formula & space group & system & method & remark & result \\
\hline
zirconium lead arsenide Zr5Pb3As & P63/mcm & neutral point defect Va_Pb, 36-atom supercell & LDA & - & electronic DOS in a window of about ±0.4 eV centered on the Fermi energy 0.654 states/eV per atom \\
Fe7Co3PdNi3 intermetallic & P4mm & under +5.4% shear between [001] and [100] & rVV10 & - & electronic DOS in a window of about ±0.4 eV centered on the Fermi energy 1.027 states/eV per atom; spin polarization P close to the Fermi level -39.95 %; maximum local spin moment 2.683 μ_B \\
Ti3VAl2 intermetallic & Cmmm & - & r2SCAN & - & mean combined spin moment of each V atom and the polarization it induces 0.80 μ_B \\
lead cobalt plutonium oxide Pb2CoPuO8 & P2/m & - & r2SCAN & - & convex hull distance ΔE_hull 126 meV atom⁻¹; cohesive energy per atom 4.56 eV/atom; D_calc 9.06 g/cm3; formation energy with SOC -1.518 eV/atom \\
Rb2IrBr4F2 & I4/mmm & - & r2SCAN+rVV10 & - & me* 7.90 m₀ \\
SrSnO3 & Imma & N on O's site, site 8g at 0.25 0.04 0.25 & r2SCAN with HSE06 band edges & The perfect crystal gains by a distortion that a defect or a carrier set off in another calculation, so it is probably unstable at 0 K, and these numbers are for the undistorted form & 300 K emission peak width (FWHM) for capture of a VBM hole by the -1 charge state 0.60 eV \\
α-germanium(II) telluride & - & point defect Na_Ge & HSE06 & - & (0/-) thermodynamic transition level above the valence band edge 0.00 eV; (0/-) thermodynamic transition level below the conduction band edge 0.73 eV \\
tetragonal hafnium(IV) oxide & - & point defect Sc_Hf & r2SCAN with HSE06 band edges & - & (+/-) thermodynamic transition level above the valence band edge 1.30 eV; (+/-) thermodynamic transition level below the conduction band edge 5.07 eV \\